We ran PET-OMat-S+D3(BJ) (machine-learned potential) on wurtzite HgS and found that its unit cell volume (Z = 2) is 103.9 Å³. We ran MACE-MPA-0+D3(BJ) (machine-learned potential) on orthorhombic Ta2O5 in Pbam (remark: doubtful: it relaxed to a cell whose proportions differ from the given one's by over 8%) and found that its unit cell volume (14 atoms) is 231.8 Å³ and its volume per atom is 16.56 Å³. When tetragonal CaCuBi in P4/nmm is calculated with OFR2, the unit cell volume (6 atoms) is 142.1 Å³ and the volume per atom is 23.69 Å³. When zircon-type HoPO4 is calculated with r²SCAN+rVV10, the cell volume (24 atoms) is 279.6 Å³. When rhombohedral ordered Sn0.5Ge0.5Se in R-3m is calculated with PBE+D2, the volume of the conventional unit cell (hexagonal axes) is 285.7 Å³ and the number of atoms in the cell is 12. When tetragonal Ba4MgAl in P4/mmm is calculated with HSE06, the unit cell volume (Z = 1) is 288.1 Å³. When hexagonal La3AgSnS7 in P63 is calculated with HSE06, the cell volume V is 571.4 Å³ and the number of atoms in the cell is 24. We ran r²SCAN on hexagonal K3Na3AlO4F in P63mc and found that its unit cell volume (24 atoms) is 361.0 Å³.